DFT results

At the hybrid DFT (HSE06) level, Hg₃ZnSe₄ [I4̄2m, no. 121] shows a volume of the unit cell of 443.9 Å³, a number of atoms in the cell of 16 and a volume per atom of 27.75 Å³.
At the SevenNet-l3i5 (machine-learned potential) level, Fe₄CoPt₅ [P4/mmm, no. 123] shows a conventional cell volume of 138.5 Å³ and a number of atoms in the cell of 10.
At the DFT-PBEsol level, GeSb₂Se₂Te₂ [Imm2, no. 44] shows a unit cell volume of 399.5 Å³ and a number of formula units Z of 2.
According to DFT (LDA), InAlS₃ [R3c, no. 161] has a unit cell volume (hexagonal axes, Z = 6) of 566.0 Å³.
According to DFT (r2SCAN), LaNiPtGa [R3m, no. 160] has a cell volume (hexagonal axes, 12 atoms) of 237.0 Å³.
At the DFT (r2SCAN) level, TaWMo [Amm2] shows a unit cell volume (12 atoms) of 197.4 Å³.
At the PET-OMat-S (machine-learned potential) level, SrMnAgP [P4/nmm, no. 129] shows a cell volume V of 166.6 Å³ and a number of formula units Z of 2.
At the r2SCAN+U+rVV10 level, BiNi₃O₆ [P2₁2₁2₁, no. 19] shows a unit cell volume of 836.0 Å³ and a number of atoms in the cell of 80.
According to WC, AgCu₂PTe₄ [I4̄2m, no. 121] has a unit cell volume (16 atoms) of 433.8 Å³.
According to r2SCAN+SOC, Ir4Mg3Si [I4/mmm] has a unit cell volume (Z = 2) of 223.8 Å³.
According to DFT (r2SCAN), phosphorus oxynitride (PON) [P222₁, no. 17] has a volume of the unit cell (12 atoms) of 151.4 Å³.
According to HSE12s, Pb₂Ti₂O₅ [P4/mmm, no. 123] has a cell volume V of 124.1 Å³ and a number of formula units Z of 1.